First-principles data

VRhIrPt in Pmmm by r2SCAN -> shear modulus μ 176 GPa, elastic modulus (E) 439 GPa, Poisson coefficient 0.25, ρ 16.1 g/cc, bulk modulus (K) 289 GPa, universal anisotropy factor AU 0.34
Am₂PN₄ in Pnma by r2SCAN -> magnetic moment 1.57 μB/atom
SrAg₂SnGe in I4mm by r2SCAN -> strontium 4d density of states at the Fermi energy per eV per strontium atom 0.26, silver 4d density of states at the Fermi energy per eV per silver atom 0.070, tin 5s density of states at the Fermi energy per eV per tin atom 0.041, tin 5p density of states at the Fermi energy per eV per tin atom 0.49, germanium 4s density of states at the Fermi energy per eV per germanium atom 0.041, germanium 4p density of states at the Fermi energy per eV per germanium atom 0.39
Zr2SnC MAX phase in P63/mmc by PBEsol + SOC -> superconducting pairing gap 0.14 meV, relative spread of the superconducting gap 120 %, London magnetic penetration depth 51 nm, SC coherence length (ξ) 590 nm, electronic heat capacity coefficient renormalised by electron-phonon coupling 6.5 mJ/(K² mol of formula units), spin-summed Fermi-level DOS 0.47 per eV per atom